{"compound": "Sc2Hf3N4", "space_group": "P-3m1", "method": "DFT (PBEsol)", "unit-cell volume [Å³]": 112.7, "number of formula units Z": 1}
{"compound": "Cd2SSe", "space_group": "P4/nmm", "method": "rev-vdW-DF2", "unit-cell volume (8 atoms) [Å³]": 174.5}
{"compound": "yttrium scandium indium nitride (Y4ScInN6)", "space_group": "Pm, #6", "method": "DFT (PBEsol)", "unit-cell volume [Å³]": 162.6, "number of formula units Z": 1}
{"compound": "barium titanium tin oxide (Ba2TiSnO6)", "space_group": "Fm-3m, #225", "method": "DFT (PBE)", "unit-cell volume (40 atoms) [Å³]": 552.3}
{"compound": "Hg4GeTe5", "space_group": "P2_1, #4", "method": "r2SCAN+rVV10", "unit-cell volume (Z = 4) [Å³]": 1405}
{"compound": "Ba2Bi2O2Te3", "space_group": "C2/m", "method": "r2SCANh", "unit-cell volume [Å³]": 552.4, "number of atoms in the cell": 18, "volume per atom [Å³]": 30.69}
{"compound": "Co2P2SeS", "space_group": "P2_1, #4", "method": "optPBE-vdW", "unit-cell volume [Å³]": 171.7, "number of formula units Z": 2}
{"compound": "Sr2Au4Ge3Bi", "space_group": "P-4m2, #115", "method": "DFT (r2SCAN)", "unit-cell volume (10 atoms) [Å³]": 231.7}
{"compound": "gadolinium aluminum oxide (Gd3AlO)", "space_group": "P-4m2, #115", "method": "HSE12s", "unit-cell volume [Å³]": 110.2, "number of atoms in the cell": 5}
{"compound": "Na2Li2MnO4", "space_group": "Cmcm", "method": "PBE+U", "unit-cell volume (36 atoms) [Å³]": 453.6}
{"compound": "A15 Nb3Pb", "space_group": "Pm-3n", "method": "r2SCANh", "unit-cell volume (Z = 2) [Å³]": 152.2}
{"compound": "Al12As9SbP2", "space_group": "Pm", "method": "GFN1-xTB (tight binding)", "unit-cell volume (Z = 1) [Å³]": 523.9}
{"compound": "niobium platinum germanide (NbPtGe)", "space_group": "P6_3mc, #186", "method": "DFT (LDA)", "unit-cell volume (6 atoms) [Å³]": 93.77}
{"compound": "intermetallic HfCoGa5", "space_group": "P4/mmm, #123", "method": "DFT (PBEsol)", "unit-cell volume [Å³]": 108.5, "number of formula units Z": 1}
{"compound": "Mg2Sc6BO", "space_group": "Fm-3m, #225", "method": "DFT (r2SCAN)", "unit-cell volume (40 atoms) [Å³]": 789.8, "volume per atom [Å³]": 19.75}
{"compound": "In3NbMo2S6", "space_group": "P-62m", "method": "vdW-DF3-opt2", "unit-cell volume [Å³]": 247.8, "number of formula units Z": 1}
{"compound": "zirconium cobalt nickel silicide (Zr2CoNi3Si4)", "space_group": "C222, #21", "method": "SevenNet-l3i5 (machine-learned potential)", "unit-cell volume (Z = 2) [Å³]": 275.2, "volume per atom [Å³]": 13.76}
{"compound": "intermetallic LaCoNi4", "space_group": "P6/mmm, #191", "method": "DFT (r2SCAN)", "unit-cell volume [Å³]": 168.5, "number of formula units Z": 2, "volume per atom [Å³]": 14.04}
{"compound": "intermetallic NbRuCo", "space_group": "P6_3/mmc, #194", "method": "DFT (r2SCAN)", "unit-cell volume (Z = 2) [Å³]": 81.71, "volume per atom [Å³]": 13.62}
{"compound": "barium pentafluoroaluminate (BaAlF5)", "space_group": "P2_12_12_1, #19", "method": "DFT (r2SCAN)", "unit-cell volume (28 atoms) [Å³]": 388.1}
{"compound": "intermetallic ReBe3", "space_group": "Pm-3m, #221", "method": "DFT (r2SCAN)", "unit-cell volume [Å³]": 38.36, "number of formula units Z": 1}
{"compound": "intermetallic UV2", "space_group": "Fd-3m, #227", "method": "SevenNet-0 (machine-learned potential)", "unit-cell volume (Z = 8) [Å³]": 398.1}
{"compound": "lithium tantalate (LiTaO3)", "space_group": "Cmcm, #63", "method": "PET-OMAD-S (machine-learned potential)", "unit-cell volume (20 atoms) [Å³]": 277.1, "volume per atom [Å³]": 13.85}
{"compound": "nickel palladium cobalt sulfide (NiPdCo4S8)", "space_group": "F-43m, #216", "method": "PET-OMat-S (machine-learned potential)", "unit-cell volume (56 atoms) [Å³]": 847.0}